Crystal  Space group  Theory  B0 [GPa]
BaSr2O3 (barium strontium oxide)  #164  r2SCAN  86
Ag2GeS4Sn  #31  r2SCAN  44
KNa2SbCl6  R3  r2SCAN+rVV10  21
AgReF6 (silver rhenium fluoride)  #148  r2SCAN  15